Simulation summary

DFT-r2SCAN predicts that Rh₃LaSi₂ (Imma) has an interband part of Im ε(ω) at a photon energy of 3 eV of 12 and an interband part of Im ε(ω) at a photon energy of 5 eV of 8.9.
DFT-r2SCAN predicts that Cu₂Mg₂Ge (C2/c) has an interband part of Im ε(ω) at a photon energy of 0.5 eV of 62, an interband part of Im ε(ω) at a photon energy of 0.75 eV of 52, an interband part of Im ε(ω) at a photon energy of 1 eV of 35, an interband part of Im ε(ω) at a photon energy of 1.25 eV of 30, an interband part of Im ε(ω) at a photon energy of 1.5 eV of 24 and an interband part of Im ε(ω) at a photon energy of 2 eV of 20.
DFT-r2SCAN predicts that SnZn₂Ca₂ (Immm) has an interband part of Im ε(ω) at a photon energy of 3 eV of 9.3 and an interband part of Im ε(ω) at a photon energy of 5 eV of 5.4.
DFT-r2SCAN predicts that Zn₄AuMg₅ (P4/mmm) has an interband part of Im ε(ω) at a photon energy of 0.5 eV of 90, an interband part of Im ε(ω) at a photon energy of 0.75 eV of 97, an interband part of Im ε(ω) at a photon energy of 1 eV of 63, an interband part of Im ε(ω) at a photon energy of 1.25 eV of 40, an interband part of Im ε(ω) at a photon energy of 1.5 eV of 24 and an interband part of Im ε(ω) at a photon energy of 2 eV of 8.6.
DFT-r2SCAN predicts that PtMgGe₂ (Cmcm) has an interband part of Im ε(ω) at a photon energy of 0.5 eV of 36, an interband part of Im ε(ω) at a photon energy of 0.75 eV of 48, an interband part of Im ε(ω) at a photon energy of 1 eV of 38, an interband part of Im ε(ω) at a photon energy of 1.25 eV of 34, an interband part of Im ε(ω) at a photon energy of 1.5 eV of 30 and an interband part of Im ε(ω) at a photon energy of 2 eV of 21.
DFT-r2SCAN predicts that Fe₂CaSi₂ (I4/mmm) has an interband part of Im ε(ω) at a photon energy of 3 eV of 13 and an interband part of Im ε(ω) at a photon energy of 5 eV of 7.2.
DFT-r2SCAN gives Zn₃MnZr₄ (P4/mmm) an interband part of Im ε(ω) at a photon energy of 0.5 eV of 46, an interband part of Im ε(ω) at a photon energy of 0.75 eV of 42, an interband part of Im ε(ω) at a photon energy of 1 eV of 38, an interband part of Im ε(ω) at a photon energy of 1.25 eV of 28, an interband part of Im ε(ω) at a photon energy of 1.5 eV of 22 and an interband part of Im ε(ω) at a photon energy of 2 eV of 21.
DFT-r2SCAN gives RhBaAs₂ (Cmcm) an interband part of Im ε(ω) at a photon energy of 0.5 eV of 47, an interband part of Im ε(ω) at a photon energy of 0.75 eV of 33, an interband part of Im ε(ω) at a photon energy of 1 eV of 20, an interband part of Im ε(ω) at a photon energy of 1.25 eV of 17, an interband part of Im ε(ω) at a photon energy of 1.5 eV of 14 and an interband part of Im ε(ω) at a photon energy of 2 eV of 15.
DFT-r2SCAN predicts that Mn2VAl (P4/mmm) has an interband part of Im ε(ω) at a photon energy of 3 eV of 19 and an interband part of Im ε(ω) at a photon energy of 5 eV of 9.0.
DFT-r2SCAN gives W₅Nb₂Ta (I4/mmm) an interband part of Im ε(ω) at a photon energy of 0.5 eV of 47, an interband part of Im ε(ω) at a photon energy of 0.75 eV of 31, an interband part of Im ε(ω) at a photon energy of 1 eV of 26, an interband part of Im ε(ω) at a photon energy of 1.25 eV of 28, an interband part of Im ε(ω) at a photon energy of 1.5 eV of 28 and an interband part of Im ε(ω) at a photon energy of 2 eV of 19.
DFT-r2SCAN predicts that In₂Pt₄La₃Ge₂ (P3̄m1) has an interband part of Im ε(ω) at a photon energy of 0.5 eV of 45, an interband part of Im ε(ω) at a photon energy of 0.75 eV of 50, an interband part of Im ε(ω) at a photon energy of 1 eV of 50, an interband part of Im ε(ω) at a photon energy of 1.25 eV of 37, an interband part of Im ε(ω) at a photon energy of 1.5 eV of 21 and an interband part of Im ε(ω) at a photon energy of 2 eV of 13.
DFT-r2SCAN gives ordered Sr₀.₇₅Ca₀.₂₅Mg (P4/mmm) an interband part of Im ε(ω) at a photon energy of 3 eV of 4.5 and an interband part of Im ε(ω) at a photon energy of 5 eV of 1.6.
DFT-r2SCAN predicts that IrY (Pnma) has an interband part of Im ε(ω) at a photon energy of 0.5 eV of 49, an interband part of Im ε(ω) at a photon energy of 0.75 eV of 50, an interband part of Im ε(ω) at a photon energy of 1 eV of 40, an interband part of Im ε(ω) at a photon energy of 1.25 eV of 36, an interband part of Im ε(ω) at a photon energy of 1.5 eV of 30 and an interband part of Im ε(ω) at a photon energy of 2 eV of 27.
DFT-r2SCAN gives ZnRuNb₆ (Pm3̄) an interband part of Im ε(ω) at a photon energy of 3 eV of 20 and an interband part of Im ε(ω) at a photon energy of 5 eV of 12.
DFT-r2SCAN predicts that Zn₄Mg₆La (P6̄m2) has an interband part of Im ε(ω) at a photon energy of 3 eV of 14 and an interband part of Im ε(ω) at a photon energy of 5 eV of 2.6.
DFT-r2SCAN gives CoB (Cmcm) an interband part of Im ε(ω) at a photon energy of 3 eV of 15 and an interband part of Im ε(ω) at a photon energy of 5 eV of 9.3.
DFT-r2SCAN predicts that GaMo₆Ge (Pm3̄) has an interband part of Im ε(ω) at a photon energy of 0.5 eV of 74, an interband part of Im ε(ω) at a photon energy of 0.75 eV of 52, an interband part of Im ε(ω) at a photon energy of 1 eV of 40, an interband part of Im ε(ω) at a photon energy of 1.25 eV of 30, an interband part of Im ε(ω) at a photon energy of 1.5 eV of 36 and an interband part of Im ε(ω) at a photon energy of 2 eV of 33.
DFT-r2SCAN predicts that Cu₉YCa₂ (P6₃/mmc) has an interband part of Im ε(ω) at a photon energy of 3 eV of 7.1 and an interband part of Im ε(ω) at a photon energy of 5 eV of 6.0.
DFT-r2SCAN predicts that La3Ni2In7 (Cmmm) has an interband part of Im ε(ω) at a photon energy of 0.5 eV of 49, an interband part of Im ε(ω) at a photon energy of 0.75 eV of 49, an interband part of Im ε(ω) at a photon energy of 1 eV of 48, an interband part of Im ε(ω) at a photon energy of 1.25 eV of 36, an interband part of Im ε(ω) at a photon energy of 1.5 eV of 20 and an interband part of Im ε(ω) at a photon energy of 2 eV of 17.
DFT-r2SCAN gives InRh₅Ca₂As₂ (P4/mbm) an interband part of Im ε(ω) at a photon energy of 0.5 eV of 43, an interband part of Im ε(ω) at a photon energy of 0.75 eV of 34, an interband part of Im ε(ω) at a photon energy of 1 eV of 29, an interband part of Im ε(ω) at a photon energy of 1.25 eV of 24, an interband part of Im ε(ω) at a photon energy of 1.5 eV of 24 and an interband part of Im ε(ω) at a photon energy of 2 eV of 19.
DFT-r2SCAN gives TaCu (Pmmn) an interband part of Im ε(ω) at a photon energy of 3 eV of 26 and an interband part of Im ε(ω) at a photon energy of 5 eV of 11.
DFT-r2SCAN predicts that BiInAu₂ (R3̄m) has an interband part of Im ε(ω) at a photon energy of 0.5 eV of 62, an interband part of Im ε(ω) at a photon energy of 0.75 eV of 61, an interband part of Im ε(ω) at a photon energy of 1 eV of 45, an interband part of Im ε(ω) at a photon energy of 1.25 eV of 30, an interband part of Im ε(ω) at a photon energy of 1.5 eV of 23 and an interband part of Im ε(ω) at a photon energy of 2 eV of 15.
DFT-r2SCAN predicts that Pt₂RhV (P4/mmm) has an interband part of Im ε(ω) at a photon energy of 0.5 eV of 71, an interband part of Im ε(ω) at a photon energy of 0.75 eV of 52, an interband part of Im ε(ω) at a photon energy of 1 eV of 43, an interband part of Im ε(ω) at a photon energy of 1.25 eV of 45, an interband part of Im ε(ω) at a photon energy of 1.5 eV of 44 and an interband part of Im ε(ω) at a photon energy of 2 eV of 45.
DFT-r2SCAN gives Ag₂Pd₂Sr₃Ge₄ (Immm) an interband part of Im ε(ω) at a photon energy of 0.5 eV of 22, an interband part of Im ε(ω) at a photon energy of 0.75 eV of 20, an interband part of Im ε(ω) at a photon energy of 1 eV of 17, an interband part of Im ε(ω) at a photon energy of 1.25 eV of 26, an interband part of Im ε(ω) at a photon energy of 1.5 eV of 20 and an interband part of Im ε(ω) at a photon energy of 2 eV of 10.